| crystal | method | remark | static dielectric constant |
|---|---|---|---|
| non-crystalline (B2O3)0.46(SrO)0.54 | r²SCAN | a learned potential made the glass | 8.113 |
| non-crystalline (HfO2)0.82(ZrO2)0.18 | r²SCAN | a learned potential made the glass | 21.457 |
| non-crystalline (ZnO)0.622(SiO2)0.267(In2O3)0.067(Ga2O3)0.044 | r²SCAN | a learned potential made the glass | 10.768 |
| non-crystalline (ZnO)0.8(SiO2)0.2 | r²SCAN | a learned potential made the glass | 11.084 |
| non-crystalline (SnO2)0.689(Al2O3)0.13(GeO2)0.181 | r²SCAN | a learned potential made the glass | 13.898 |
| non-crystalline (In2O3)0.263(Al2O3)0.197(SiO2)0.336(SnO2)0.204 | r²SCAN | a learned potential made the glass | 9.813 |
| non-crystalline (ZnO)0.573(In2O3)0.177(SnO2)0.207(Ga2O3)0.043 | r²SCAN | a learned potential made the glass | 13.998 |
| non-crystalline Ge45Te39Se16 | r²SCAN | a learned potential made the glass | 23.803 |
| amorphous La55Al45 oxynitride with 27% N | r²SCAN | a learned potential made the glass | 20.163 |
| non-crystalline (HfO2)0.395(Al2O3)0.13(SiO2)0.249(ZrO2)0.226 | r²SCAN | a learned potential made the glass | 12.542 |